First-principles data

| formula | symmetry | functional | remark | hole Fröhlich polaron binding energy [meV] | Fröhlich polaron binding energy Ep (electron) [meV] |
|---|---|---|---|---|---|
| SrPdF4 | I4/mcm, #140 | r²SCAN | By 300 K the gap moves by over half of itself, which is too much for a theory of second order | 389 | 232 |